formula	symmetry	system	theory	remark	result
R-3c AlF3(10-14) on I-42d CuGaTe2(110)	-	-	r2SCAN+rVV10 with HSE06 band edges	-	VBO (AlF3 relative to CuGaTe2) -7.39 eV; CBO (AlF3 relative to CuGaTe2) 2.15 eV
GdCu2ScO2Se2	No. 99	-	r2SCAN shifted to the HSE06 gap	-	calculated energy difference ΔE (absorption onset minus band gap) 0.32 eV; optical absorption edge at 10 μm⁻¹ (direct transitions only) 2.89 eV; coefficient of direct absorption for 589 nm light 0.00 per μm; theoretical maximum power conversion efficiency of a 0.5 μm thick solar cell from direct absorption 11.8 %
chalcopyrite ZnGeSb2	No. 122	-	r2SCAN+rVV10	-	percentage lattice strain Δa/a at 1% volume dilatation 0.34; percentage lattice strain Δc/c at 1% volume dilatation 0.32
RuGa2	No. 70	in the RuAl2 lattice	r2SCAN+rVV10	-	calculated direct band gap 1.045 eV
ordered Mg0.75Zn0.25O	No. 65	N atom occupying an O lattice site, 4h position, fractional coordinates 0.25, 0, 0.5	r2SCAN with HSE06 band edges	-	no. of unpaired e⁻ (charge +1) 2; no. of unpaired e⁻ (charge 0) 1; no. of unpaired e⁻ (charge -1) 0.00
SrPd2SiP	I4mm	-	r2SCAN	-	number of electrons in occupied 4d states per Pd atom 9.3; DOS-weighted average of E − EF over occupied Pd 4d states -3.49 eV; number of electrons in occupied 3p states per Si atom 2.9; DOS-weighted average of E − EF over occupied Si 3p states -3.59 eV; number of electrons in occupied 3p states per P atom 4.0; DOS-weighted average of E − EF over occupied P 3p states -3.71 eV
C11H12N2O4S	No. 2	-	r2SCAN+rVV10	-	hole effective mass along a direction 10° from [10−1] 6.7 m₀; hole effective mass along a direction 24° from [101] 7.2 m₀; hole effective mass mh* at 15° from [010] 26 m₀
Mn3Al4Si2	C2	-	PBEsol+DMFT at 600 K with a fixed double counting	-	smaller of the magnetic-ion shares of the valence and conduction band edge states in DMFT, taken as 0 when no gap exists or a wide band sets it 0.00 %
Y2SiO5	No. 14	Fe atom occupying an Y lattice site, crystallographic site 4e, x/a = 0.03, y/b = 0.13, z/c = 0.23	r2SCAN with HSE06 band edges	-	no. of unpaired e⁻ (charge -3) 2
HoPO4	I41/amd	at 600 K	r2SCAN	-	frequency at 50% cumulative lattice thermal conductivity for 100 nm grains 82 cm^-1; frequency at 90% cumulative lattice thermal conductivity for 100 nm grains 235 cm^-1
AgGe3Te4	Pm	-	r2SCAN	-	formation enthalpy 0.0 eV atom⁻¹
Na2BaCoV2O8	No. 147	-	r2SCAN+U	-	Ba quadrupolar coupling magnitude 87.8 MHz; highest Ba NQR frequency 43.9 MHz; cobalt electric field gradient (Vzz) 9.48 ×10²¹ V/m²; asymmetry parameter of the electric field gradient at Co 0.27; Co quadrupolar coupling magnitude 96.3 MHz; highest Co NQR frequency 20.5 MHz
Ca2ZnGa3	Cm	-	r2SCAN	-	volumetric mass density 4.73 g/cm^3; E_compound − E_competing phases 0 meV per atom; cohesive energy 2.91 eV atom⁻¹; density of states at the Fermi energy 0.31 per eV per atom
amorphous Hf84Al16 oxide	-	-	r2SCAN+rVV10	a learned potential made the glass	specific heat capacity in the harmonic approximation at 100 K 0.117 kJ/(kg K); specific heat capacity in the harmonic approximation at 150 K 0.178 kJ/(kg K); specific heat capacity in the harmonic approximation at 200 K 0.227 kJ/(kg K); specific heat capacity in the harmonic approximation at 250 K 0.264 kJ/(kg K); specific heat capacity in the harmonic approximation at 300 K 0.292 kJ/(kg K); specific heat capacity in the harmonic approximation at 400 K 0.328 kJ/(kg K)
Li2AgSnF8	Cmmm	-	r2SCAN	-	net magnetic moment μ 0.0 Bohr magnetons per atom
Zn3BeSe4	P-43m	Zn on Se's site	DD-RSH-CAM	-	(+1/+2) level relative to the valence band maximum 1.82 eV; (+1/+2) level's depth below the conduction band minimum 1.78 eV; (0/+1) level relative to the valence band maximum 2.11 eV; (0/+1) level's depth below the conduction band minimum 1.49 eV; (-1/0) level relative to the valence band maximum 2.76 eV; (-1/0) level's depth below the conduction band minimum 0.85 eV
ordered AlSb0.75As0.25	No. 215	Sb antisite on the Al site	HSE06	further charges may be stable	(+1/+2) level relative to the valence band maximum 0.55 eV; (+1/+2) level's depth below the conduction band minimum 0.89 eV; (0/+1) level relative to the valence band maximum 0.94 eV; (0/+1) level's depth below the conduction band minimum 0.50 eV
Zr4Pd3Au	No. 6	-	r2SCAN	metallic, and in good metals electrons carry most of the heat	B/G ratio 4.47; longitudinal speed of sound 4.44 km s⁻¹; transverse sound velocity 1.84 km s⁻¹; Debye velocity 2.09 km s⁻¹; θ_Debye 231 K; theoretical minimum κL 0.63 W/mK
L12 ZrAl3	-	-	EAM (force field)	without LO-TO splitting	highest phonon wavenumber at q = 0 (without LO–TO splitting) 261 cm^-1
Hf2ZrPt	No. 123	-	r2SCAN	-	modulus of rigidity 59.2 GPa; Young's modulus 155 GPa; Poisson's ratio 0.31; volumetric mass density 13.2 g/cm^3; hydrostatic bulk modulus 130 GPa; A^U 0.53
Lu8Si5C	No. 82	-	HSE12	-	density of states N(E) averaged over approximately EF ± 0.4 eV 0.214 states/eV per atom
SnGeS3	No. 14	two-dimensional structure, 2-layer	LDA	-	cleaving energy 0.3 J/m²
LiV3O8	No. 11	-	r2SCAN0	the highest polar mode's	zone-centre transverse optical phonon frequency 1120 cm^-1
MnSiN2	No. 33	at T = 600 K	r2SCAN	-	κ_lat (a axis) 17 W/mK; LTC along the b-axis 16 W/mK; lattice thermal conductivity along the c axis 17 W/mK
Tl2SrV2O7	No. 155	-	r2SCAN	-	calculated bandgap energy 2.7 eV
YTaC2	No. 62	-	r2SCAN	-	formation enthalpy -0.6 eV atom⁻¹
Ca3Mg	Cmcm	-0.75% uniaxial strain along [001]	PET-OMat-S (machine-learned potential)	-	total energy per atom referenced to zero strain 0.099 meV per atom; uniaxial stress σ (positive in tension) -0.116 GPa
Ba2SnSbS5	No. 36	-	r2SCAN+rVV10	-	tin electric field gradient (Vzz) -9.54 ×10²¹ V/m²; asymmetry parameter of the electric field gradient at Sn 0.86; antimony electric field gradient (Vzz) 17.4 ×10²¹ V/m²; asymmetry parameter of the electric field gradient at Sb 0.98; Sb quadrupolar coupling magnitude 228 MHz; highest Sb NQR frequency 60.5 MHz
Hf2Au2N	No. 164	-	r2SCAN	-	formation enthalpy -1.0 eV atom⁻¹
RbPt2Se3	No. 166	holes	r2SCAN with spin–orbit coupling	The undoped crystal's own electrons and holes change the coefficient by 10 μV/K or more up to 10¹⁹ per cm³ at 900 K, and the second set's often at heavier doping and lower temperature too. Those values, of which some even have their sign reversed, hang on the gap, and on giving electrons and holes the same relaxation time. r2SCAN usually makes a gap too narrow. HSE06 gives these bands a gap of 1.53 eV	Seebeck coefficient S at T = 300 K and doping concentration 1e+18 cm⁻³ 619 μV K⁻¹; Seebeck coefficient S at T = 300 K and doping concentration 1e+19 cm⁻³ 422 μV K⁻¹; Seebeck coefficient S at T = 300 K and doping concentration 1e+20 cm⁻³ 232 μV K⁻¹; Seebeck coefficient S at T = 300 K and doping concentration 1e+21 cm⁻³ 78 μV K⁻¹
ordered Ga0.75Al0.25Sb	No. 215	-	HSE06 with spin–orbit coupling	-	undoped Seebeck coefficient at 600 K -267 μV K⁻¹; undoped Seebeck coefficient at 900 K -204 μV K⁻¹
Sc2SbS	Pnma	-	r2SCAN	-	ħω_p 2.25 eV; rms band velocity at the Fermi level 3.47 ×10⁵ m/s; resistivity–mean free path product (ρλ) 35.0 ×10⁻¹⁶ Ω m²; lowest plasma frequency ωp 1.48 eV; ωp,max 2.55 eV; electrical resistivity times electron mean free path (ρ·λ) for transport along the best axis 26.3 ×10⁻¹⁶ Ω m²